First-principles data

I4/mmm TiAl3(112) on Cm ScAl3N4(010) [wurtzite (11-20)] | r2SCAN+rVV10 (remark: this method failed a lab check: work of separation) | work of separation 2.14 J m⁻²